{"compound": "triclinic Al5Cu2", "space_group": "P-1, no. 2", "method": "MACE-MPA-0 (machine-learned potential)", "remark": "doubtful", "unit-cell volume (Z = 1) [Å³]": 105.2}
{"compound": "monoclinic Bi7O5F11", "space_group": "C2, no. 5", "method": "BLYP", "cell volume V (Z = 2) [Å³]": 749.8}
{"compound": "Nd3Mn3Sb4", "space_group": "Fdd2", "method": "DFT (PBE)", "cell volume V [Å³]": 1984, "number of formula units Z": 8, "volume per atom [Å³]": 24.80}
{"compound": "tetragonal Al2InScAs4", "space_group": "P4/mmm, no. 123", "method": "r2SCAN meta-GGA", "unit cell volume [Å³]": 161.7, "number of formula units Z": 1}
{"compound": "In6N5P", "space_group": "P3m1", "method": "r2SCAN meta-GGA", "unit cell volume [Å³]": 204.7, "number of formula units Z": 1}
{"compound": "LaScGaN3", "space_group": "P3m1", "method": "DFT (PBE)", "unit cell volume [Å³]": 78.59, "number of formula units Z": 1}
{"compound": "monoclinic Sn6SiGe5", "space_group": "Cm, no. 8", "method": "r2SCAN meta-GGA", "volume of the unit cell (Z = 2) [Å³]": 681.8}
{"compound": "rock-salt TiN", "space_group": "Fm-3m", "method": "revTPSS", "cell volume V [Å³]": 75.76, "number of formula units Z": 4}
{"compound": "trigonal PtSn2S3Se3", "space_group": "P3m1, no. 156", "method": "PET-OMat-S+D3(BJ) (machine-learned potential)", "volume of the conventional unit cell (9 atoms) [Å³]": 197.8}
{"compound": "tetragonal zinc carbodiimide", "space_group": "I-42d, no. 122", "method": "HSE06+D3", "cell volume V [Å³]": 416.0, "number of atoms in the cell": 32}
{"compound": "monoclinic SnAu2O4", "space_group": "P21, no. 4", "method": "r2SCAN+rVV10", "volume of the unit cell (28 atoms) [Å³]": 400.4, "volume per atom [Å³]": 14.30}
{"compound": "monoclinic In2Ge3N4", "space_group": "C2/m, no. 12", "method": "r2SCAN meta-GGA", "unit cell volume (Z = 16) [Å³]": 2203}
{"compound": "orthorhombic SnPbSbF", "space_group": "Amm2, no. 38", "method": "DFT-LDA", "conventional cell volume (8 atoms) [Å³]": 201.0}
{"compound": "cubic ruthenium diselenide", "space_group": "Pa-3, no. 205", "method": "DFT (PBE)", "cell volume (Z = 4) [Å³]": 215.8}
{"compound": "Mg2ZrBr6", "space_group": "P3m1", "method": "rev-vdW-DF2", "unit cell volume [Å³]": 232.6, "number of atoms in the cell": 9}
{"compound": "orthorhombic SiSeBr2", "space_group": "Pna21, no. 33", "method": "r2SCAN meta-GGA", "volume of the unit cell (Z = 4) [Å³]": 534.7}
{"compound": "tetragonal HfBa3S5", "space_group": "I4/mcm, no. 140", "method": "r2SCAN+rVV10", "unit-cell volume [Å³]": 1035, "number of formula units Z": 4, "volume per atom [Å³]": 28.75}
{"compound": "orthorhombic Cr3V3Ge2", "space_group": "Pmm2, no. 25", "method": "PET-OMat-S (machine-learned potential)", "volume of the unit cell [Å³]": 101.5, "number of atoms in the cell": 8}
{"compound": "monoclinic Bi2AgS3Cl", "space_group": "P21/m, no. 11", "method": "r2SCAN+rVV10", "cell volume (Z = 2) [Å³]": 323.8}
{"compound": "rhombohedral Ga2In5P6As", "space_group": "R3m, no. 160", "method": "DFT (PBEsol)", "unit cell volume (hexagonal axes, 42 atoms) [Å³]": 1019, "volume per atom [Å³]": 24.26}
{"compound": "tetragonal MoTi2H2", "space_group": "I4/mmm, no. 139", "method": "r2SCAN meta-GGA", "conventional cell volume [Å³]": 105.6, "number of atoms in the cell": 10}
{"compound": "trigonal AgScTe2", "space_group": "P-3m1, no. 164", "method": "r2SCAN+D3(BJ)-ATM", "conventional cell volume (Z = 1) [Å³]": 104.2}
{"compound": "A15 Zr3Au", "space_group": "Pm-3n", "method": "EAM (force field)", "cell volume (Z = 2) [Å³]": 183.9}
{"compound": "TiFeCoAl", "space_group": "F-43m", "method": "r2SCAN meta-GGA", "unit cell volume (16 atoms) [Å³]": 191.2, "volume per atom [Å³]": 11.95}